We ran r2SCAN + SOC on free carriers (electrons) in Sb4Se3 [R-3m, no. 166] (remark: The undoped crystal's own electrons and holes change the coefficient by 10 μV/K or more up to 10²⁰ per cm³ at 300 K, up to 10²⁰ at 600 K and up to 10²⁰ at 900 K, and the second set's often at heavier doping and lower temperature too. Those values, of which some even have their sign reversed, hang on the overlap, and on giving electrons and holes the same relaxation time. r2SCAN can close a real gap. HSE06 gives these bands no gap) and found that its thermopower at 900 K for a doping level of 1e+20 cm⁻³ is -22 μV K⁻¹ and its thermopower at 900 K for a doping level of 1e+21 cm⁻³ is -81 μV K⁻¹.